rock salt scandium monoselenide, [110] axis strained uniaxially by +1.5%; r2SCAN meta-GGA; density of states N(E) averaged over approximately EF ± 0.2 eV 0.605 states/eV per atom; average electron speed at the Fermi level 6.554 10⁵ m/s; Drude plasma energy ħω_p averaged over directions 5.943 eV; ρ × λ (directional average) 9.717 10⁻¹⁶ Ω m²; E_strained − E_unstrained 1.376 meV/atom; uniaxial stress σ (positive in tension) 1.356 GPa
GaScBi2O6 [No. 6]; r²SCAN+rVV10; enthalpy of formation -2.15 eV/atom
AlSc2N3 [No. 71]; DFT (PBEsol); theoretical smallest valence-to-conduction band gap at the same k-point 1.528 eV
ordered CsSn0.5Ge0.5I2Br [No. 47], superlattice with 1/1 periodicity; r2SCAN meta-GGA; theoretical E_gap 1.11 eV
FeCoSi [P-3m1]; DFT (PBE); net magnetization 0.97 μB per atom
tI32-BaGe3; r²SCAN, for the best-conducting or the mean polarisation; lowest plasmon excitation energy (polarization-averaged or polarized along the best-conducting direction) 12.55 eV
Mo2WTa [No. 10]; EAM (force field); bulk modulus B0 261 GPa
Al2BP3 [No. 156], -2.4% equibiaxial strain in (0001); DFT (PBEsol); theoretical E_gap 0.44 eV
titanium diselenide, isolated sheet, bilayer, 0° twist, Se atop Se; PBE+D3(BJ); density of states N(E) averaged over approximately EF ± 0.2 eV 0.289 states/eV per atom; interlayer binding energy of the bilayer 0.352 J/m²
InSiTe3 [No. 148]; r2SCAN meta-GGA; crystal density 5.31 g/cc; cohesion energy 3.09 eV/atom
AlMoTiC [No. 186]; r2SCAN meta-GGA; enthalpy of formation -0.59 eV/atom
Pt3Th6Ba [No. 186]; r2SCAN meta-GGA; net magnetization 0.00 μB per atom
aluminum-doped 4H-SiC with a doping concentration of 10^17.5 cm⁻³, grown at 1950 °C, an anion share of 0.5 and a hydrogen pressure of 10^−1 bar; r²SCAN (remark: hydrogen from H2 or its compound with the anion, whichever gives it the lower chemical potential; in holes, at the solubility limit); log10 doping limit (cm⁻³) 20.34
AgAsO3 [No. 148]; HSE06 hybrid DFT; theoretical lowest direct bandgap 2.21 eV
CrNiLiF6 [No. 146]; r2SCAN meta-GGA; enthalpy of formation -2.83 eV/atom
Ga4Ir2Li [No. 123]; r2SCAN meta-GGA; average volume per atom 15.1 Å³/atom
AlNa2O2 [No. 166]; r²SCAN+rVV10; intermediate principal plasma energy normalized to the largest 1
AgPbSeF [P4/nmm]; r²SCAN+rVV10; maximum Brillouin figure of merit n⁷p²/(ρv) 652 10⁻⁹ m² s/kg; dn_avg/dP 6.74 10⁻³ per GPa; maximum stress-optic constant C 39.87 per TPa; maximum acousto-optic figure of merit M2 for longitudinal waves 27.45 10⁻¹⁵ s³/kg
Cr7O12 [No. 161]; r²SCAN+U; average volume per atom 9.9 Å³/atom
Nb2Ta3Sb4 [No. 8]; DFT (PBE); average volume per atom 21.4 Å³/atom
ordered Cs0.5K0.5TaO3 [No. 12]; r2SCAN meta-GGA; average volume per atom 16.7 Å³/atom
C15b Laves phase SnCu4Mg; r2SCAN meta-GGA; average volume per atom 14.2 Å³/atom
GaNaK2P2 [No. 72]; r²SCAN, of the electrons alone; index of refraction 2.402
CoLiTe2 [No. 166]; DFT (PBEsol); wavenumber of the lowest-lying optical phonon at the Brillouin zone centre (negative if imaginary) 108.3 cm-1